DFT results

ReTiS4 (space group #164) | PBE+D3(BJ) | volume of the conventional unit cell: 212.9 Å³ | number of formula units Z: 2
Zr2SSeTe2 (space group #44) | PBEsol | conventional cell volume: 335.4 Å³ | number of formula units Z: 2 | volume per atom: 27.95 Å³
Ga3Ag3SiSe8 (space group #81) | HSE06 | conventional cell volume: 381.8 Å³ | number of atoms in the cell: 15 | volume per atom: 25.45 Å³
L12 Ni3Ge | PBEsol | cell volume V: 43.93 Å³ | number of atoms in the cell: 4 | volume per atom: 10.98 Å³
EuRhIn (space group Pnma) | r2SCAN | unit-cell volume (Z = 4): 270.4 Å³ | volume per atom: 22.53 Å³
InZr2B2 (space group #65) | r²SCAN+SOC | cell volume V: 153.4 Å³ | number of atoms in the cell: 10
Mg2CaN2O8 (space group #147) | HSE06 | volume of the conventional unit cell (13 atoms): 153.7 Å³
AuMoZrHf (space group #99) | TPSS | volume of the unit cell (Z = 1): 75.32 Å³ | volume per atom: 18.83 Å³